First-principles data

With DFT-r2SCAN, we obtain for V6Mo5Mn (Immm) a magnetic moment per formula unit of 0.00 μB.
Calculations on NiO (Fm-3m) with DFT-r2SCAN yield a magnetic moment per formula unit of 0.00 μB.
With r2SCANh, we obtain for TlAg31O16N16S8 (P1) a magnetic moment per formula unit of 0.00 μB.
Calculations on LaBeB3O7 (Pc) with DFT-PBEsol yield a total magnetic moment of 0.00 μB per formula unit.
Calculations on L12 PdCu3 with DFT-r2SCAN yield a total spin moment of 0.00 μB/formula unit.
Calculations on La2Os2Br (P-6m2) with DFT-r2SCAN (remark: the magnetic order is undecided) yield a magnetic moment of 0.00 μB/formula unit.
With DFT-r2SCAN, we obtain for Sc6CrIr5 (Immm) (remark: another spin order may be lower) a total spin moment of 3.22 μB/formula unit.
With DFT-r2SCAN, we obtain for K2HfTeO6 (Fm-3m) a total spin moment of 0.00 μB per formula unit.
Calculations on LiPt7 (Fm-3m) with DFT-r2SCAN yield a magnetic moment per formula unit of 0.00 μB.
Calculations on LaTh2As3 (Immm) with r2SCAN+rVV10 yield a magnetic moment per formula unit of 0.00 μB.
Calculations on ThSi2 (P6/mmm) with DFT-r2SCAN yield a total spin moment per formula unit of 0.00 μB.
Calculations on Ni12Al11Si (P-3m1) with DFT-r2SCAN yield a total spin moment per formula unit of 0.00 μB.
With DFT-r2SCAN, we obtain for La8Ge5Se (I-4) a magnetic moment per formula unit of 0.00 μB.
Calculations on MoReSe3Te (P3m1) with LDA (VWN) yield a magnetic moment of 0.00 μB/formula unit.
With r2SCAN+U, we obtain for CrNbO4 (I41md) a magnetic moment per formula unit of 0.00 μB.
Calculations on Mn2O(SeO3)2 (Cm) with r2SCAN+U+rVV10 yield a net magnetic moment of 0.00 μB/formula unit.